Simulation summary

Crystal  Symmetry  System  Method  Remark  Result
rhombohedral Li2CuGa2(01-12) slab  R-3m, No. 166  -  r²SCAN  -  work function φ 3.28 eV
TaTeO5  P1  -  r²SCAN  signs depend on the cell's orientation  linear electro-optic coefficient r43 -1.79 pm/V; linear electro-optic coefficient r52 1.72 pm/V; linear electro-optic coefficient r41 1.27 pm/V; linear electro-optic coefficient r33 -1.01 pm/V; linear electro-optic coefficient r63 0.73 pm/V; linear electro-optic coefficient r42 -0.68 pm/V
monoclinic ZnCr2(SeO3)4  Pc, No. 7  -  r2SCAN+U  -  electric field gradient (EFG) V_zz at zinc nuclei 4.09 ×10²¹ V/m²; EFG asymmetry parameter η at the Zn site 0.47; Zn quadrupolar coupling magnitude 12.1 MHz; highest nuclear quadrupole resonance frequency of zinc 3.48 MHz
orthorhombic ordered Mg0.25Cd0.25Zn0.25Hg0.25Te  Pmm2, No. 25  +2% uniaxial strain along [010], other dimensions held  HSE06  -  calculated bandgap energy 1.39 eV
tetragonal LaVO4 (lanthanum vanadate)  P4/nbm, No. 125  electron carriers  r2SCAN+SOC  -  thermopower S with 1e+18 carriers/cm³ at 600 K -710 μV/K; thermopower S with 1e+19 carriers/cm³ at 600 K -513 μV/K; thermopower S with 1e+20 carriers/cm³ at 600 K -323 μV/K; thermopower S with 1e+21 carriers/cm³ at 600 K -172 μV/K
tetragonal CuMg2GaSe4  I-42m, No. 121  electron carriers  r2SCAN+SOC  -  thermopower S with 1e+18 carriers/cm³ at 600 K -361 μV/K; thermopower S with 1e+19 carriers/cm³ at 600 K -177 μV/K; thermopower S with 1e+20 carriers/cm³ at 600 K -71 μV/K
cubic Cs2AgBiBr6 (CABB)  Fm-3m, No. 225  -  r2SCAN+rVV10 shifted to the HSE06 gap  -  direct optical absorption coefficient α at λ = 589 nm 0.00 per μm; ideal solar conversion efficiency of a 0.5 micron thick PV cell without phonon-assisted absorption 1.7 %
triclinic Mg2B2O5 (magnesium pyroborate)  P-1, No. 2  C incorporated on the O sublattice, site 2i at 0.06 0.86 0.3  r2SCAN with HSE06 band edges  further charges may be stable  number of unpaired electrons in the +4 charge state 0.00; number of unpaired electrons in the +2 charge state 0.00; number of unpaired electrons in the +1 charge state 1; number of unpaired electrons in the 0 charge state 0.00; number of unpaired electrons in the -1 charge state 1; number of unpaired electrons in the -2 charge state 0.00
trigonal KSrCrBr6  P-31c, No. 163  -  r2SCAN+U+rVV10  -  magnetic moment on the chromium atom 2.92 μ_B
hexagonal Tb3WO6(BO3)  P63, No. 173  F incorporated on the O sublattice, site 6c at 0.2 0.73 0.67  r2SCAN with HSE06 band edges  further charges may be stable  0–0 transition energy for hole capture starting from charge state 0 3.59 eV; relaxation energy for hole capture in charge state 0 0.93 eV; mean phonon energy ħω for hole capture at q = 0 78 meV; lower bound on the Huang–Rhys factor S for hole capture in charge state 0 11.9; classical activation energy for non-radiative capture of a hole by the defect with charge 0 1.90 eV; PL band maximum ħω_max for radiative capture of a VBM hole in charge state 0 2.66 eV
hexagonal NaSb3F10  P63, No. 173  -  r²SCAN  without LO-TO splitting  highest Γ-point phonon frequency 583 cm^-1
triclinic C9H6O2  P-1, No. 2  -  r2SCAN+rVV10  -  single-crystal elastic constant C24 -7.4 GPa; single-crystal elastic constant C25 2.0 GPa; single-crystal elastic constant C26 -3.1 GPa; single-crystal elastic constant C34 -7.6 GPa; single-crystal elastic constant C35 -3.0 GPa; single-crystal elastic constant C36 -4.0 GPa
Ti4PdPtNi2Si4  Pm  -  AM05  doubtful: it includes the strain energy of another functional's geometry  formation energy per atom -0.80 eV/atom
Tl(10-10) contact to GaSe monolayer  -  -  r2SCAN+rVV10  -  unrelaxed interfacial cleavage energy 0.320 J/m^2; sheet-to-surface distance 3.11 Å; work function Φ of the contact 3.67 eV; shift of the vacuum level caused by the 2D overlayer 0.193 eV
tetragonal SrCrF4  I4/mcm, No. 140  -  r2SCAN+U  -  site-averaged Cr spin moment (incl. induced contributions) 4 μ_B
orthorhombic Hf3NiN  Cmcm, No. 63  -  Eliashberg theory (on r2SCAN's linear response, with PBEsol's spin-orbit correction)  -  Sommerfeld constant from r2SCAN with any spin-orbit coupling correction included 6.20 mJ/(mol K²); T_c (anisotropic Eliashberg, r2SCAN, any SOC correction included) 0.0 K; dimensionless e-ph coupling constant 0.30; isotropic Eliashberg T_c 0.0 K; λ_ep⟨(ħω)²⟩ in r²SCAN, including any correction for spin–orbit coupling 180 meV²; logarithmic moment ω_log of the Eliashberg spectral function at the r2SCAN level, after any spin-orbit correction 17.5 meV